Calculated properties

Al4Fe5 (110) surface (space group I4/mmm, tetragonal) by r²SCAN -> E_vac − EF 4.64 eV
Ag2Ge2Sr (101) surface (space group I4/mmm, tetragonal) by r²SCAN -> E_vac − EF 2.61 eV
CGe2Mn2Zr2 (100) surface (space group I4/mmm, tetragonal), d_slab = 9.5 Å by HSE03 -> E_vac − EF 4.00 eV
B2CoFe5 (001) surface (space group Pmmn, orthorhombic) by r²SCAN -> E_vac − EF 4.29 eV
Ca9N2Sn3 (10-10) surface (space group P-3m1, trigonal), outermost layer CaSn, subsurface 2 Ca by r²SCAN -> E_vac − EF 3.49 eV
thiospinel CuS4Ti2 (111) surface, outermost layer Cu, subsurface 4 S by r²SCAN -> E_vac − EF 5.49 eV
AlGaMn4 (001) surface (space group P-1, triclinic), outermost layer Mn2Ga, subsurface Mn2Al by r²SCAN -> E_vac − EF 4.34 eV
La4PdAu3 (space group Pmm2), (011) surface, ending in half a plane of Au over Au and La by r²SCAN -> E_vac − EF 3.39 eV